1. Zr2N (P42/mnm), spin-orbit: if heavy: r²SCAN phonon-limited resistivity at 300 K along the most conductive direction (r2SCAN, with any spin-orbit correction) 15.54 μΩ·cm, r2SCAN electrical resistivity anisotropy ratio (max/min, including any SOC correction) 2.82, Ziman resistivity ρ_e-ph at T = 77 K 2.68 μΩ·cm, (1/ρ)(dρ/dT) of the phonon-limited resistivity at 300 K in r2SCAN with any SOC correction 0.420 % per K, electron transport relaxation time τ_tr at 300 K (Drude model, r2SCAN, incl. any SOC correction) 11.3 fs, unscreened free-carrier plasma energy (r2SCAN meta-GGA, any SOC correction included) 3.98 eV
2. K3Ta3O6(BO3)2 (P-62m): r²SCAN (remark: signs depend on the cell's orientation) nonlinear optical coefficient d11 0.88 pm/V
3. 3R-AgScO2, V_Ag^{0}, Ag-rich: r²SCAN formation energy before relaxation 2.15 eV
4. Li2BeSiS4 (I-4): r²SCAN rms atomic displacement of lithium per Cartesian direction at 298 K 0.137 Å, rms atomic displacement of beryllium per Cartesian direction at 298 K 0.102 Å, rms atomic displacement of silicon per Cartesian direction at 298 K 0.085 Å, rms atomic displacement of sulfur per Cartesian direction at 298 K 0.097 Å
5. KYTe4 (P4/nbm): LDA E_f -1.0 eV atom⁻¹
6. SrLu2S2H4 (I4/mmm), +1% uniaxial strain along [100]: HSE06 wavenumber of the lowest-lying optical phonon at the Brillouin zone centre (negative if imaginary) 69.07 cm⁻¹
7. ordered TiGe1.5Si0.5 (C2221), Ge 3d core-level photoemission, reference: germanium, in space group 227: r²SCAN core-level binding energy referenced to the Fermi level 28.72 eV, core-level ΔE_b -0.64 eV, ΔBE (initial-state contribution) -0.31 eV, final-state contribution to the CLS -0.34 eV
8. Hf3TaSiGe (C2): r²SCAN electronic density of states near the Fermi level (within about 0.4 eV) 0.383 states/eV per atom
9. Ba2SrS3 (P-3m1): r2SCAN and r2SCAN+rVV10 highest infrared-active longitudinal optical mode frequency 269 cm⁻¹
10. HfZrSb (Pnma): r²SCAN absorption cross section per unit volume of a small sphere in water from 400 to 700 nm 14 μm²/μm³, absorption cross section per unit volume of a small sphere in water from 700 to 1350 nm 5.6 μm²/μm³
11. Rb2TaPd3S6 (Fmmm): r²SCAN E_f -1.0 eV atom⁻¹
12. SrVCoAs2 (I-4m2): r²SCAN (remark: metallic, and in good metals electrons carry most of the heat) K/G 2.28, compressional wave velocity 4.22 km/s, speed of sound (transverse waves) 2.22 km/s, average elastic wave velocity v_m 2.48 km/s, Debye temp. 272 K, κ_L,min 0.65 W/m-K